First-principles data

crystal & symmetry & method & result \\
\hline
SrHg$_2$Ge$_2$ & I4/mmm & PET-OMAD-S (machine-learned potential) & unit cell volume (10 atoms) 240.6 Å³ \\
NiGe & P6$_3$/mmc & SCAN+rVV10 & unit cell volume (4 atoms) 53.47 Å³ \\
Ti$_3$Sn$_2$C$_2$ & P-3m1 & r2SCAN & unit cell volume 105.3 Å³; number of formula units Z 1 \\
SnGeN$_2$ & R-3m & PBEsol & unit cell volume (hexagonal axes) 162.9 Å³; number of formula units Z 3 \\
Hf$_3$Ti$_2$C$_2$N$_3$ & Imm2 & r2SCAN & unit cell volume (Z = 2) 223.1 Å³; volume per atom 11.15 Å³ \\
WVSn$_2$S$_8$ & C2/m & PET-OMAD-S (machine-learned potential) & unit cell volume (24 atoms) 514.6 Å³ \\
NbVW & P-3m1 & SevenNet-0 (machine-learned potential) & unit cell volume (Z = 2) 95.89 Å³; volume per atom 15.98 Å³ \\
Co3V4Sn4 & P3m1 & SevenNet-0 (machine-learned potential) & unit cell volume (11 atoms) 174.3 Å³ \\